DFT results

According to r2SCAN, Ti2GaSb3 in #115 has a lowest zone-center optical phonon frequency (negative if imaginary) of 87.29 cm⁻¹.

At the PBEsol level, MgTaPd6 in #123 shows a lowest zone-center optical phonon frequency (negative if imaginary) of 111.3 cm⁻¹, an e-ph resistivity at 300 K (I ∥ ab) of 12.20 μΩ·cm, a phonon resistivity ρ_ph parallel to c at T = 300 K of 29.02 μΩ·cm, a λ_e-ph of 0.191 and an electronic mean free path at T = 300 K of 20.77 nm.